First-principles data

[r2SCAN meta-GGA] orthorhombic Y3Ti2Al9 (No. 71): antiferromagnetic-to-paramagnetic transition temperature = 126 K, magnetic transition temperature (MFA) = 301 K, spin wave (SW) bandwidth WSW = 148 meV
[r2SCAN+U] rhombohedral In3V2F9 (No. 167): antiferromagnetic-to-paramagnetic transition temperature = 0.82 K, magnetic transition temperature (MFA) = 19 K, Curie-Weiss temperature θCW = -18 K, spin wave (SW) bandwidth WSW = 1.5 meV, fastest spin-wave speed = 0.69 km s⁻¹, spin-wave velocity along the slowest direction = 0.43 km s⁻¹
[r2SCAN meta-GGA] tetragonal LaZrGa (No. 129): antiferromagnetic-to-paramagnetic transition temperature = 134 K, magnetic transition temperature (MFA) = 177 K, spin wave (SW) bandwidth WSW = 321 meV, fastest spin-wave speed = 40 km s⁻¹
[r2SCAN+U+rVV10] RbCuScBr6 (P1): antiferromagnetic-to-paramagnetic transition temperature = 5.3 K, magnetic transition temperature (MFA) = 8.5 K, Curie-Weiss temperature θCW = -4.5 K, spin wave (SW) bandwidth WSW = 5.4 meV, fastest spin-wave speed = 3.4 km s⁻¹, spin-wave velocity along the slowest direction = 1.2 km s⁻¹